compound  symmetry  case  functional  remark  result
orthorhombic Cs2VO(P2O7)  Pnma, No. 62  -  r2SCAN+U  -  effective density of states in the valence band at 300 K 4.5e+20 per cm³; spacing between the uppermost valence band and the next one of like spin 0.00 eV; energy distance to the opposite-spin VBM 1.46 eV
monoclinic Li2HfO3  C2/c, No. 15  interstitial lithium  DD-RSH-CAM  further charges may be stable  E(0/+1) - E_VBM 7.17 eV; E_CBM - E(0/+1) 0.50 eV
CuI(110) [F-43m]/CuInTe2(110) [I-42d] interface  -  -  r2SCAN+rVV10 with HSE06 band edges  not checked against measurements  valence band discontinuity ΔE_v (positive if higher in CuI) -0.44 eV; conduction band discontinuity ΔE_c (positive if higher in CuI) 1.28 eV
triclinic Ag2CuPO4  P1, No. 1  -  hybrid DFT (HSE06)  -  calculated energy gap 1.72 eV
Y(OH)2I  P21/m  -  r2SCAN+rVV10  -  average electron effective mass 1.40 m_e
cubic ScHfIrCo  F-43m, No. 216  +2% (110) biaxial strain  hybrid DFT (HSE06)  -  density of states N(E) averaged over approximately E_F ± 0.2 eV 0.217 states/eV per atom; spin polarization around the Fermi energy 61.01 %; largest atomic spin magnetic moment 1.688 μ_B
SrPt3O4  Pm-3n  -  DFT (r2SCAN)  -  CIELAB lightness 66; a* value 10; b* 7; C* 12
tetragonal Ba2CuGa7  P4mm, No. 99  -  DFT (r2SCAN)  -  atomic volume 21.8 Å3/atom